Calculated properties

At the r²SCAN+rVV10 shifted to the HSE06 gap level, TlAuCl2 (space group R-3m) shows a no(589 nm) of 2.01 and a nc(589 nm) of 2.29.